Computed values

Calculations on rhombohedral gold(III) fluoride (space group R-3c) with r2SCAN yield a calculated band-gap deformation potential dE_g/d ln V of -5.46 eV, a calculated direct band gap deformation potential ∂Eg,dir/∂ln V of -2.01 eV and a logarithmic volume derivative of the magnetic moment of -4.02.